Calculated properties

1. Mn2GaPo (space group No. 139): r2SCAN with spin-orbit coupling, self-consistent self-consistent anisotropy constant K in r2SCAN -6.33 MJ/m³, self-consistent anisotropy energy per magnetic atom in r2SCAN -1.742 meV